DFT results

## rhombohedral palladium platinum fluoride (PdPtF6) (space group R-3)
DFT (r2SCAN) results
cell volume (hexagonal axes): 314.4 Å³
number of formula units Z: 3

## NbAu (space group P4/mmm)
DFT (r2SCAN) results
cell volume: 34.78 Å³
number of formula units Z: 1

## cubic scandium antimonide (ScSb) (space group Pm-3m)
rSCAN results
cell volume: 47.35 Å³
number of formula units Z: 1

## hexagonal titanium gold tin carbide (Ti4AuSnC2) (space group P-6m2)
rVV10 results
cell volume: 118.4 Å³
number of formula units Z: 1
volume per atom: 14.80 Å³

## orthorhombic barium orthostannate (Ba2SnO4) (space group Fddd)
r²SCANh results
cell volume (Z = 8): 1124 Å³
volume per atom: 20.08 Å³

## CrF3 (space group R-3c)
r²SCAN+U results
cell volume (hexagonal axes): 278.4 Å³
number of formula units Z: 6

## monoclinic platinum tantalum telluride (PtTa2Te6) (space group C2/m)
r²SCAN+rVV10 results
cell volume: 494.4 Å³
number of formula units Z: 2

## trigonal cesium gold selenide (CsAu3Se2) (space group P-3m1)
hybrid DFT (HSE06) results
cell volume (6 atoms): 206.4 Å³